Calculated properties

Q: What does r2SCAN+U+SOC give for electrons in CoO2H in R-3m?
A: The highest power factor over relaxation time (300 K) is 28 ×10¹⁰ W/(m K² s), the highest power factor over relaxation time (600 K) is 66 ×10¹⁰ W/(m K² s) and the highest power factor over relaxation time (900 K) is 89 ×10¹⁰ W/(m K² s).

Task: estimate the r2SCAN result for ScTa<sub>2</sub>Ru<sub>2</sub> in Cmcm, no. 63.
Answer: interband ε2 (0.5 eV) 55, interband ε2 (0.75 eV) 34, interband ε2 (1 eV) 35, interband ε2 (1.25 eV) 31, interband ε2 (1.5 eV) 28 and interband ε2 (2 eV) 28

Q: What does HSE06 give for SrAgCu2F8 in I-4?
A: The theoretical band gap is 0.24 eV.

Q: What does PBEsol give for Ga<sub>3</sub>P<sub>2</sub>As in I-4m2, no. 119 (remark: without LO-TO splitting)?
A: The top optical phonon is 363 cm-1.